Computed values

formula  space group  theory  lowest optical phonon at the zone centre (negative if imaginary) [cm⁻¹]
LaGaAl₃  I4mm  PET-MAD-S 1.6 (machine-learned potential)  85.81